Simulation summary

Crystal; Functional; Result
aluminum(111) grown on silicon(111); r2SCAN+rVV10; "d_min (film–substrate) 2.50 Å; interface dipole -0.576 eV"
Ta3S2(010) grown on copper niobium sulfide (110); r2SCAN+rVV10; d_min (film–substrate) 2.26 Å
nickel antimonide (0001) grown on gallium arsenide (110), lattice match 4; r2SCAN+rVV10; "d_min (film–substrate) 2.23 Å; interface dipole -0.143 eV"
Im-3m Na(110) on I-42d CuInTe2(110); r2SCAN+rVV10; "d_min (film–substrate) 2.99 Å; interface dipole -1.35 eV"
platinum tetrafluoride (010) grown on chromium nitride (100); r2SCAN+rVV10; d_min (film–substrate) 1.95 Å
YPt3(110) grown on manganese(II) fluoride (100); r2SCAN+rVV10; "d_min (film–substrate) 2.19 Å; interface dipole -1.01 eV"
Ba3SnO(111) grown on zirconium molybdate (20-1); r2SCAN+rVV10; "d_min (film–substrate) 2.29 Å; interface dipole -2.95 eV"
silica(101) [I-42d] grown on calcium fluoride (111); r2SCAN+rVV10; d_min (film–substrate) 1.60 Å
scandium trialuminide (110) grown on cubic hafnium oxide (110); r2SCAN+rVV10; "d_min (film–substrate) 1.90 Å; interface dipole 1.39 eV"
Ti6O(0001) grown on c-BN(111)B; r2SCAN+rVV10; "d_min (film–substrate) 2.05 Å; interface dipole -0.88 eV"
monoclinic bismuth vanadate (010) grown on silica(110) [I-42d]; r2SCAN+rVV10; "d_min (film–substrate) 1.67 Å; interface dipole -1.58 eV"
vanadium nitride (100) grown on silver indium telluride (001); r2SCAN+rVV10; "d_min (film–substrate) 2.85 Å; interface dipole -1.97 eV"
Ti5Te4(110) grown on CaCd2Sb2(10-11); r2SCAN+rVV10; "d_min (film–substrate) 3.02 Å; interface dipole 0.01 eV"
zirconium(0001) grown on magnesium antimonate (001), lattice match 3; r2SCAN+rVV10; "d_min (film–substrate) 2.00 Å; interface dipole -0.674 eV"
niobium diantimonide (001) grown on lutetium nitride (100); r2SCAN+rVV10; "d_min (film–substrate) 2.02 Å; interface dipole 0.994 eV"
NaTlO2(10-14) grown on trigonal silica(01-11); r2SCAN+rVV10; d_min (film–substrate) 1.60 Å